## CoIr5 [Cmmm]
DFT-r2SCAN results
energy above hull: 15 meV/atom
cohesive energy: 6.71 eV/atom
states at Fermi level: 0.80 per eV per atom
unenhanced Sommerfeld coefficient: 11.28 mJ/(mol K²)
density: 20.51 g/cm³
formation energy with spin-orbit coupling: 0.009 eV/atom

## Tl6SBr4 [P4/mnc]
r²SCAN+rVV10 results
isochoric heat capacity (50 K): 200 J/(mol K)
isochoric heat capacity (100 K): 248 J/(mol K)
isochoric heat capacity (200 K): 267 J/(mol K)
isochoric heat capacity (298 K): 271 J/(mol K)
isochoric heat capacity (600 K): 274 J/(mol K)
isochoric heat capacity (1000 K): 274 J/(mol K)

## platinum(IV) sulfate (Pt(SO4)2) [C2/m]
r²SCAN+rVV10 results
isochoric heat capacity (50 K): 32 J/(mol K)
isochoric heat capacity (100 K): 69 J/(mol K)
isochoric heat capacity (200 K): 130 J/(mol K)
isochoric heat capacity (298 K): 172 J/(mol K)
isochoric heat capacity (600 K): 233 J/(mol K)
isochoric heat capacity (1000 K): 257 J/(mol K)

## ordered Mg0.5Zn0.5SiAs2 [I-4]
DFT-r2SCAN results
vibrational entropy (50 K): 12.0 J/(mol K)
vibrational entropy (100 K): 37.2 J/(mol K)
vibrational entropy (200 K): 82.4 J/(mol K)
vibrational entropy (298 K): 116.0 J/(mol K)
vibrational entropy (600 K): 181.6 J/(mol K)
vibrational entropy (1000 K): 231.6 J/(mol K)

## SrNi4Al8 [I4/mmm]
DFT-r2SCAN results
energy above hull: 70 meV/atom
cohesive energy: 4.27 eV/atom
states at Fermi level: 0.29 per eV per atom
unenhanced Sommerfeld coefficient: 9.0 mJ/(mol K²)
density: 4.70 g/cm³

## ZrPtCu [I4mm]
DFT-r2SCAN results
energy above hull: 73 meV/atom
cohesive energy: 5.84 eV/atom
states at Fermi level: 0.38 per eV per atom
unenhanced Sommerfeld coefficient: 2.67 mJ/(mol K²)
density: 11.75 g/cm³
formation energy with spin-orbit coupling: -0.732 eV/atom

## Sr2MnHfS5 [Cmc2_1]
DFT-r2SCAN results
vibrational entropy (50 K): 35.1 J/(mol K)
vibrational entropy (100 K): 102.6 J/(mol K)
vibrational entropy (200 K): 216.0 J/(mol K)
vibrational entropy (298 K): 296.1 J/(mol K)
vibrational entropy (600 K): 446.4 J/(mol K)
vibrational entropy (1000 K): 559.8 J/(mol K)

## BaPtIrO6 [P312]
DFT-r2SCAN results
isochoric heat capacity (50 K): 37.8 J/(mol K)
isochoric heat capacity (100 K): 76.5 J/(mol K)
isochoric heat capacity (200 K): 135.0 J/(mol K)
isochoric heat capacity (298 K): 170.1 J/(mol K)
isochoric heat capacity (600 K): 207.9 J/(mol K)
isochoric heat capacity (1000 K): 217.8 J/(mol K)

## amorphous Ti85Pb8Nb7 oxide
r²SCAN+rVV10 results
remark: a learned potential made the glass
vibrational entropy at 300 K: 2.21 k_B per atom
zero-point energy: 72.1 meV/atom

## Sr3PBr3 [I4_132]
r²SCAN+rVV10 results
vibrational entropy (50 K): 47.6 J/(mol K)
vibrational entropy (100 K): 123.9 J/(mol K)
vibrational entropy (200 K): 228.2 J/(mol K)
vibrational entropy (298 K): 294.7 J/(mol K)
vibrational entropy (600 K): 414.4 J/(mol K)
vibrational entropy (1000 K): 503.3 J/(mol K)

## Nb2Si [Pnma]
DFT-r2SCAN results
energy above hull: 10 meV/atom
cohesive energy: 6.49 eV/atom
states at Fermi level: 0.35 per eV per atom
unenhanced Sommerfeld coefficient: 2.49 mJ/(mol K²)
density: 7.18 g/cm³

## ordered Ba0.5Ca0.5Mo2O4 [Amm2], under uniaxial strain of +2.4% in the [001] direction
PBEsol+DMFT results
electronic heat capacity coefficient γ: 7.301 mJ/(mol K²)

## ZrNiPtZn [F-43m]
DFT-r2SCAN results
energy above hull: 82 meV/atom
cohesive energy: 5.03 eV/atom
states at Fermi level: 0.40 per eV per atom
unenhanced Sommerfeld coefficient: 3.80 mJ/(mol K²)
density: 11.11 g/cm³
formation energy with spin-orbit coupling: -0.647 eV/atom

## Bi4Sb3Te [Pm]
r²SCAN+rVV10 results
cohesive energy: 2.65 eV/atom
states at Fermi level: 0.51 per eV per atom
unenhanced Sommerfeld coefficient: 9.68 mJ/(mol K²)
density: 8.47 g/cm³
formation energy with spin-orbit coupling: 0.004 eV/atom

## CaAg2Au2 [I4/mmm]
DFT-r2SCAN results
energy above hull: 56 meV/atom
cohesive energy: 3.34 eV/atom
states at Fermi level: 0.35 per eV per atom
unenhanced Sommerfeld coefficient: 4.10 mJ/(mol K²)
density: 10.14 g/cm³
formation energy with spin-orbit coupling: -0.402 eV/atom

## La3Ni [Pnma]
DFT-r2SCAN results
isochoric heat capacity (50 K): 68.8 J/(mol K)
isochoric heat capacity (100 K): 90.0 J/(mol K)
isochoric heat capacity (200 K): 97.2 J/(mol K)
isochoric heat capacity (298 K): 98.4 J/(mol K)
isochoric heat capacity (600 K): 99.6 J/(mol K)
isochoric heat capacity (1000 K): 99.6 J/(mol K)